Simulation summary

According to r2SCAN, the (201) facet of Nd8O9Se3 (P2_1/m) has a specific surface energy of 0.75 J/m^2.
According to r2SCAN, InGeSbO6 (P312) has a ρ_calc of 6.60 g cm⁻³, an energy above the lowest-energy combination of other phases of 14 meV/atom and a cohesive energy of 4.62 eV per atom.
At the r2SCAN+U level, Cu2CdWO6 (Pbca) shows a magnetic moment of 0.00 μB per atom.
At the r2SCAN level, Zr3Rh2 (P4/mmm) shows an interband part of Im ε(ω) at a photon energy of 3 eV of 13 and an interband part of Im ε(ω) at a photon energy of 5 eV of 11.